Computed values

| Crystal | Space group | Functional | Result |
|---|---|---|---|
| caesium dichloroiodide (CsICl2) | P63/mmc, No. 194 | HSE06+D3 | cell volume 287.7 Å³; number of formula units Z 2 |
| YScAl2O6 | Pmn21 | r2SCAN | conventional cell volume (20 atoms) 195.3 Å³; volume per atom 9.764 Å³ |
| AsIn2P | P1, No. 1 | r2SCAN | unit cell volume 216.6 Å³; number of atoms in the cell 8 |
| Ba2SrV2O8 | R-3m | GAM | unit-cell volume (hexagonal axes) 631.3 Å³; number of atoms in the cell 39 |
| H3LiS2 | C2/m, No. 12 | r2SCAN+D3(BJ) | unit-cell volume 380.9 Å³; number of formula units Z 4 |
| zirconium boride (Zr5B4) | R-3m, No. 166 | r2SCAN | volume of the unit cell (hexagonal axes) 397.4 Å³; number of atoms in the cell 27 |
| Mg4HgZnO6 | C2/m | r2SCAN+D3(BJ)-ATM | cell volume V 244.4 Å³; number of atoms in the cell 24 |
| GaGe2ScSe5 | P3m1, No. 156 | rVV10 | cell volume V (Z = 1) 218.6 Å³; volume per atom 24.29 Å³ |
| Mg4O3F2 | C2/m | PET-OMAD-S (machine-learned potential) | unit cell volume 187.7 Å³; number of formula units Z 2 |
| lanthanum rhodium arsenide (LaRh2As) | Pnma, No. 62 | r2SCAN+rVV10 | unit-cell volume 296.0 Å³; number of formula units Z 4; volume per atom 18.50 Å³ |
| C10H14N2O2S | P-1, No. 2 | r2SCAN+rVV10 | cell volume (58 atoms) 549.3 Å³ |
| zirconium titanium niobium antimonide (ZrTiNbSb) | I4/mmm, No. 139 | r2SCAN+SOC | cell volume V (Z = 4) 314.6 Å³ |